Computed values

Crystal; Symmetry; Theory; Result
N2 Ru1 Sr2; I4/mmm, tetragonal; r²SCAN; "cell volume 192.3 Å³; number of atoms in the cell 10"
Al3 In5 Pt6 Si1; R3, rhombohedral; GGA-PBEsol; "cell volume (hexagonal axes, 45 atoms) 814.5 Å³; volume per atom 18.10 Å³"
AsCl3; P212121; rev-vdW-DF2; cell volume (Z = 4) 444.9 Å³
3C-GaP; -; r²SCAN; "cell volume 164.5 Å³; number of atoms in the cell 8"
inverse spinel NiCo2O4; Imma, orthorhombic; GGA-PBE; "cell volume 267.1 Å³; number of atoms in the cell 28"
O6 Ra1 Sb2; P-31m, trigonal; HSE; "cell volume (9 atoms) 147.1 Å³; volume per atom 16.34 Å³"
Ni1 Si64; R-3m, rhombohedral; r²SCAN; "cell volume (hexagonal axes) 3888 Å³; number of formula units Z 3"
Mo1 N1 Zr1; P4/nmm, tetragonal; SCAN; cell volume (6 atoms) 80.43 Å³